{"formula": "tetragonal InTi3", "sg": "I4/mmm, No. 139", "xc": "r2SCAN", "atomic volume [Å^3/atom]": 18.2}
{"formula": "tetragonal Ca2Ga4Ir3Mn", "sg": "P-4m2, No. 115", "xc": "r2SCAN", "modulus of the manganese nuclear quadrupole coupling e²Qq/h [MHz]": 42.7, "frequency of the uppermost Mn NQR line [MHz]": 12.7}
{"formula": "orthorhombic KLi4Rb3Te4", "sg": "Fmm2, No. 42", "xc": "PBEsol", "atomic volume [Å^3/atom]": 30.9}
{"formula": "amorphous (Ta2O5)0.562(SiO2)0.266(BaO)0.172", "xc": "r²SCAN with HSE06's shift", "remark": "a learned potential made the glass", "calculated Tauc band gap [eV]": 4.774, "refractive index at 633 nm": 1.949}
{"formula": "orthorhombic LuNaO4Si", "sg": "Pnma, No. 62", "case": "T/K = 600", "xc": "r2SCAN", "Λ_median of heat-carrying phonons [nm]": 20, "median group speed of heat-conducting phonon modes [km/s]": 2.9, "median relaxation time of heat-carrying phonons [ps]": 6.5}
{"formula": "Ba2CdSe3", "sg": "Pnma", "xc": "PBEsol", "K_0 [GPa]": 40}
{"formula": "tetragonal FeNiRh", "sg": "I4mm, No. 107", "xc": "r2SCAN", "atomic volume [Å^3/atom]": 12.5}
{"formula": "monoclinic CsGeI6Np", "sg": "C2, No. 5", "xc": "r²SCAN+U", "Np spin moment magnitude (with SOC) [μB]": 3.74, "net spin magnetic moment including spin–orbit interaction [μB per formula unit]": 3.89}
{"formula": "CaB2C6", "sg": "Fmm2", "case": "at 600 K", "xc": "r2SCAN", "median phonon group velocity (heat-carrying modes, κ_max direction) [km/s]": 9.0, "median relaxation time of heat-carrying phonons along the highest-κ direction [ps]": 1.2}
{"formula": "orthorhombic Co5NiW2", "sg": "Amm2, No. 38", "xc": "r2SCAN", "calculated energy gap [eV]": 0.00}
{"formula": "tetragonal HfO8TiZr2", "sg": "P-42m, No. 111", "case": "-1% equibiaxial strain in (100)", "xc": "r2SCAN", "atomic volume [Å^3/atom]": 10.7}
{"formula": "tetragonal As2BaGe2", "sg": "P42mc, No. 105", "case": "T/K = 600", "xc": "r²SCAN+rVV10", "frequency at 50% cumulative lattice thermal conductivity [1/cm]": 27, "frequency at 90% cumulative lattice thermal conductivity [1/cm]": 82}
{"formula": "monoclinic CrCsSe3Zn", "sg": "P21/m, No. 11", "xc": "r²SCAN+rVV10", "conduction-band effective mass along the [101] axis [mₑ]": 0.43, "electron effective mass along b [mₑ]": 1.2, "electron mass 5° off the [10−1] direction [mₑ]": 2.2}
{"formula": "triclinic CuF5Fe", "sg": "P-1, No. 2", "xc": "r²SCAN+U", "second-order elastic constant C45 [GPa]": -17.4, "second-order elastic constant C46 [GPa]": -5.8, "second-order elastic constant C56 [GPa]": 10.4}
{"formula": "hexagonal NSb3Zr5", "sg": "P63/mcm, No. 193", "xc": "r2SCAN", "imaginary dielectric function ε_2 (interband only) at 3 eV": 13, "imaginary dielectric function ε_2 (interband only) at 5 eV": 11}
{"formula": "ZnVP2O7", "sg": "P-1", "xc": "r²SCAN+U", "distance to the convex hull [meV per atom]": 21, "mass density [g cm⁻³]": 3.95}